Calculated properties

r²SCAN+rVV10 gives V2WS6 (C2/m) a number of 3d electrons per vanadium atom in filled states of 3.8, a vanadium 3d band centre (filled states only, Fermi level at zero) of -2.74 eV, a number of 5d electrons per tungsten atom in filled states of 4.9, a number of 3p electrons per sulfur atom in filled states of 4.4 and a sulfur 3p band centre (filled states only, Fermi level at zero) of -3.57 eV.
r²SCAN shifted to the HSE06 gap gives Ti2Pt2GaSb (I-42d) a refractive index in the long-wavelength limit of 4.05, an optical permittivity ε_opt of 16.4, an index of refraction at 589 nm of 5.63, a Δn (long-wavelength limit) of 0.002, a double refraction for 589 nm light of 0.134 and a direct absorption onset at α = 1 μm⁻¹ of 1.78 eV.
DFT (r2SCAN) gives Ti2RhIn (P4/mmm) an ε_2^inter(0.5 eV) of 40, an ε_2^inter(0.75 eV) of 29, an ε_2^inter(1 eV) of 37, an ε_2^inter(1.25 eV) of 35, an ε_2^inter(1.5 eV) of 31 and an ε_2^inter(2 eV) of 24.
DFT (r2SCAN) predicts that CaMg2Zn9 (R-3m) has an EFG tensor eigenvalue V_zz for Ca of 1.12 ×10²¹ V/m², a quadrupole asymmetry parameter for calcium of 0.00, a Ca quadrupolar coupling magnitude of 1.11 MHz, a highest zero-field quadrupole resonance frequency of the Ca nuclei of 0.237 MHz, an EFG tensor eigenvalue V_zz for Mg of 0.10 ×10²¹ V/m² and a quadrupole asymmetry parameter for magnesium of 0.00.
r²SCAN+U predicts that Zn11Mn6Fe6O32 (R-3m) has a ΔH_f of -1.75 eV atom⁻¹.
DFT (r2SCAN) gives Sc4NiRh2 (R-3m) an ε_2^inter(3 eV) of 10 and an ε_2^inter(5 eV) of 8.9.
DFT (r2SCAN) gives the (Al_Sn–N_O) defect complex in rutile tin(IV) oxide (remark: Al_Sn–N_O(+3) has rearranged away from the named sites) a (+3/+4) CTL above the VBM of 0.30 eV and a (-1/+3) CTL above the VBM of 0.75 eV.
r²SCAN+SOC predicts that conduction-band electrons in Sr2CrN3 (P-1) (remark: The undoped crystal's own electrons and holes change the coefficient by 10 μV/K or more up to 10¹⁹ per cm³ at 900 K, and the second set's often at heavier doping and lower temperature too. Those values hang on the gap, and on giving electrons and holes the same relaxation time. r2SCAN usually makes a gap too narrow. HSE06 gives these bands a gap of 1.94 eV) has a maximum PF/τ at 300 K of 11 ×10¹⁰ W/(m K² s), a maximum PF/τ at 600 K of 23 ×10¹⁰ W/(m K² s) and a maximum PF/τ at 900 K of 29 ×10¹⁰ W/(m K² s).
MACE-MPA-0 (machine-learned potential) gives TiVGaAl (Pmmm) a mean atomic volume of 15.0 Å³/atom.
r²SCAN's bands fitted to HSE06's (with spin-orbit coupling) gives Zn3SeS2 (Cc) an E_g used (HSE06+SOC) of 2.84 eV.
DFT (r2SCAN) gives TiVCAs (P-6m2) a colour parameter L* of 76, a color coordinate a* of -1, a CIELAB yellow-blue coordinate b* of 9 and a C*_ab of 9.
DFT (r2SCAN) gives a (101)-oriented surface of TbRh2B2C (I4/mmm) (terminated by Rh over B) a workfunction of 4.43 eV.
DFT (r2SCAN) gives P on Ta's site in amorphous Ta2O5 (mean over sites) (remark: the same calculation in HSE06 failed its lab check; a learned potential made the glass) a (0/+1) CTL above the VBM of 0.34 eV, a (-1/0) CTL above the VBM of 3.88 eV, a (-2/-1) CTL above the VBM of 2.93 eV and a (-2/0) CTL above the VBM of 3.40 eV.
DFT (r2SCAN) gives Co substituting for Tl (site 1 of 2) in RbScTl2Cl6 (R3) (1 in 6) a net spin magnetization integrated over the cell of 2 μ_B and a maximum local spin moment of 1.932 μ_B.
DFT (r2SCAN) gives the (11-20) surface of V3AsTe3 (P63/m) (ending in half a plane of As over V, from the bulk band edges) a surface electron affinity χ of 4.65 eV.
DFT (r2SCAN) predicts that K3GdGe3O8(OH)2 (Pnma) has a theoretical smallest direct gap of 4.27 eV.
Hartree-Fock predicts that trizinc divanadate (Zn3V2O8) (P-1) (at p = 10 GPa) has a lowest optical phonon frequency at Γ (imaginary shown as negative) of 33.63 cm⁻¹.
Boltzmann equation in r²SCAN, with Te's mass set to 32.1 predicts that Ca4Al6O12Te (I-43m) (temperature: 300, mass of: Te, mass: 32.1) has a mean relative phonon linewidth at 300 K (BTE, r2SCAN, one element's mass changed) of 2.84 %.
r²SCAN+rVV10 with HSE06 band edges predicts that IrAs3(110) (Im-3) grown on BaGeO3(001) (P212121) has a valence band offset E_v(IrAs3) − E_v(BaGeO3) of 3.83 eV and a conduction band offset E_c(IrAs3) − E_c(BaGeO3) of -0.95 eV.
HSEsol gives perovskite rubidium trifluoromanganate (remark: in its own antiferromagnetic order) a magnetization M of 0.00 μB/atom.
DFT (r2SCAN) gives KRuAsO6 (P312) a Ru quadrupolar coupling magnitude of 433 MHz, a highest zero-field quadrupole resonance frequency of the Ru nuclei of 130 MHz, an EFG tensor eigenvalue V_zz for As of 1.39 ×10²¹ V/m², a quadrupole asymmetry parameter for arsenic of 0.00, an As quadrupolar coupling magnitude of 10.5 MHz and a highest zero-field quadrupole resonance frequency of the As nuclei of 5.23 MHz.
DFT (r2SCAN) gives Zr3Ir2PtZn3 (P-62m) an unscreened intraband plasma energy of 3.82 eV, a lowest principal unscreened plasma frequency of 3.09 eV, an energy of the lowest-lying plasmon of 13.60 eV, a solar-weighted absorptance of an optically thick sample of 41 %, a visible light transmission (VLT) through a 10 nm film of 21 % and a width of the photon-energy range with hyperbolic dispersion of 0.00 eV.
PBEsol on HSE06 bands+SOC gives p-type transport in chalcopyrite cadmium germanium diphosphide a drift mobility along the a axis at 300 K of 400 cm²/Vs and a drift mobility μ_c along c at T = 300 K of 850 cm²/Vs.
DFT (r2SCAN) predicts that the (010) surface of BaP10 (Cmc21) has a surface energy of 0.29 J/m².